[r2SCAN] α-cristobalite GeO2 in P41212: cell volume V (12 atoms) = 176.3 Å³, volume per atom = 14.69 Å³